tetragonal ScAgO [P4/nmm, #129] | HSE06 | cell volume V (6 atoms) 95.86 Å³